First-principles data

MnO4Ta (space group P-1, #2) | r²SCAN | unit cell volume (12 atoms) 131.9 Å³